Calculated properties

formula  space group  theory  absolute difference between majority- and minority-spin VBM energies [eV]  opposite-spin CBM relative to the overall CBM [eV]
triclinic PbMnPuO₅  P-1  r2SCAN+U  1.17  1.13